{"compound": "MgCd4ZnTe6", "space_group": "Cm", "method": "r2SCAN", "cell volume V [Å³]": 811.8, "number of atoms in the cell": 24, "volume per atom [Å³]": 33.82}
{"compound": "Nb2Rh3Zn", "space_group": "P4/mmm", "method": "PBEsol", "unit cell volume (Z = 1) [Å³]": 87.90}
{"compound": "GeMoO5", "space_group": "P4/nmm", "method": "r2SCAN+rVV10", "unit-cell volume [Å³]": 178.6, "number of formula units Z": 2, "volume per atom [Å³]": 12.76}
{"compound": "ZB GaAs", "method": "GFN1-xTB (tight binding)", "unit cell volume (8 atoms) [Å³]": 192.7}
{"compound": "ScZr2Au6", "space_group": "C2/m", "method": "PBEsol", "unit cell volume (Z = 2) [Å³]": 329.2}
{"compound": "ZrNi2Hg3", "space_group": "P6/mmm", "method": "r2SCAN+rVV10", "volume of the conventional unit cell (6 atoms) [Å³]": 108.5}
{"compound": "La2Fe2CoPtB4", "space_group": "C222", "method": "BEEF-vdW", "unit cell volume (Z = 2) [Å³]": 284.2}
{"compound": "La2EuO2", "space_group": "I4/mmm", "method": "r2SCAN", "unit cell volume [Å³]": 307.9, "number of formula units Z": 2}
{"compound": "Sn3Pb3C4Ge2", "space_group": "P3m1", "method": "rev-vdW-DF2", "unit cell volume (Z = 1) [Å³]": 260.7}
{"compound": "Zn3Be4O7", "space_group": "P63", "method": "r2SCAN", "unit-cell volume (28 atoms) [Å³]": 243.9, "volume per atom [Å³]": 8.710}
{"compound": "SrCaF4", "space_group": "P4/mmm", "method": "SevenNet-0 (machine-learned potential)", "unit cell volume [Å³]": 92.42, "number of formula units Z": 1}
{"compound": "Fe2ZnAl", "space_group": "P4/mmm", "method": "HSE06", "unit cell volume (4 atoms) [Å³]": 53.86, "volume per atom [Å³]": 13.47}
{"compound": "TaIrCoNi", "space_group": "I-4m2", "method": "HSE06", "conventional cell volume [Å³]": 108.0, "number of atoms in the cell": 8, "volume per atom [Å³]": 13.50}
{"compound": "LiZn5Sn5VN12", "space_group": "Pc", "method": "r2SCAN", "unit cell volume [Å³]": 627.8, "number of atoms in the cell": 48}
{"compound": "NaAgLi2H8N4", "space_group": "C2", "method": "PBEsol", "unit-cell volume [Å³]": 307.4, "number of atoms in the cell": 32}
{"compound": "AgPd(IO3)3", "space_group": "P-1", "method": "vdW-DF2", "cell volume V (28 atoms) [Å³]": 485.2}
{"compound": "RbKCaH4", "space_group": "I4mm", "method": "PET-OMAD-S (machine-learned potential)", "cell volume V [Å³]": 277.8, "number of formula units Z": 2}
{"compound": "TlGeF7", "space_group": "P2/m", "method": "r2SCAN+rVV10", "unit cell volume (9 atoms) [Å³]": 117.4}
{"compound": "Ti3Co13", "space_group": "P-6m2", "method": "PBEsol", "unit cell volume (16 atoms) [Å³]": 176.2, "volume per atom [Å³]": 11.01}
{"compound": "GaAl3N4", "space_group": "P-43m", "method": "r2SCAN", "volume of the conventional unit cell [Å³]": 85.28, "number of formula units Z": 1}
{"compound": "CaPd3B", "space_group": "P4mm", "method": "PET-OMat-S (machine-learned potential)", "cell volume [Å³]": 79.75, "number of atoms in the cell": 5}
{"compound": "BeHg3S4", "space_group": "P-43m", "method": "HISS", "unit cell volume (8 atoms) [Å³]": 176.4}
{"compound": "KGa4AlSnP6", "space_group": "P3m1", "method": "HSE06", "volume of the unit cell (13 atoms) [Å³]": 290.6, "volume per atom [Å³]": 22.35}
{"compound": "Na2CuNiF6", "space_group": "P21/c", "method": "r2SCAN+U", "unit cell volume (20 atoms) [Å³]": 228.8}
{"compound": "Cd4Sb2O", "space_group": "I4/mmm", "method": "r2SCAN", "unit cell volume (14 atoms) [Å³]": 321.5, "volume per atom [Å³]": 22.96}
{"compound": "HgTlInPbBr4", "space_group": "Cm", "method": "PBEsol", "volume of the conventional unit cell (Z = 2) [Å³]": 506.1}
{"compound": "Cs2AgVS4", "space_group": "Fddd", "method": "r2SCAN+D4", "conventional cell volume (64 atoms) [Å³]": 1980}
{"compound": "Ru2As3Bi", "space_group": "Pm", "method": "PBEsol", "cell volume (Z = 1) [Å³]": 109.6, "volume per atom [Å³]": 18.27}
{"compound": "ZnAl2GeSb4", "space_group": "P2221", "method": "r2SCAN+rVV10", "volume of the conventional unit cell (Z = 2) [Å³]": 458.1}
{"compound": "NiInCl3", "space_group": "I4/mcm", "method": "r2SCAN+U+rVV10", "unit cell volume [Å³]": 442.4, "number of formula units Z": 4}
{"compound": "Ag2CO3", "space_group": "P21/m", "method": "CAM-B3LYP", "remark": "doubtful: it relaxed to a cell whose proportions differ from the given one's by over 8%", "unit cell volume [Å³]": 168.5, "number of formula units Z": 2}
{"compound": "AgPdSe2", "space_group": "R-3m", "method": "r2SCAN", "unit-cell volume (hexagonal axes, Z = 3) [Å³]": 234.7}